r²SCAN predicts that orthorhombic MoRu7 [Cmm2] has a cell volume V (16 atoms) of 219.8 Å³.